DFT results

Crystal & Space group & System & Method & Result \\
\hline
ScSiSe3 & R-3 & +4.5% biaxial strain in the (0001) plane & rev-vdW-DF2 & theoretical min. direct gap 1.354 eV \\
Au2N2C2SO & #6 & (001) plane strained biaxially by +1% & DFT (LDA) & theoretical min. direct gap 2.055 eV \\
Mo3Se4Te2 & P3m1 & at 3 GPa & vdW-DF3-opt2 & theoretical min. direct gap 0.918 eV \\
Sc2SeTe2 & #166 & (0001) plane strained biaxially by +1.6% & hybrid DFT (HSE06) & theoretical min. direct gap 1.808 eV \\
W3MoS3Se5 & #156 & (0001) plane strained biaxially by +1% & HISS & theoretical min. direct gap 1.128 eV \\
Mg3ZnSeTe3 & #8 & - & hybrid DFT (HSE06) & theoretical min. direct gap 2.506 eV \\
AlB2N3 & #8 & (001) plane strained biaxially by +1% & hybrid DFT (HSE06) & theoretical min. direct gap 4.595 eV \\
MgCd2HgTe4 & P-42m & at 3 GPa & hybrid DFT (HSE06) & theoretical min. direct gap 1.636 eV \\
MgZnTe2 & - & (110) film, about 11 Å thick, with S for the outermost Te & HISS & theoretical min. direct gap 2.778 eV \\
K2CuAgHf2Te6 & #38 & - & hybrid DFT (HSE06) & theoretical min. direct gap 0.395 eV; median energy of optical excitations 3.591 eV \\
Ag2MgHgF6 & #148 & - & DD-PBE0 & theoretical min. direct gap 4.753 eV \\
In2GaAlSb2P2 & P1 & - & MS1 & theoretical min. direct gap 0.962 eV \\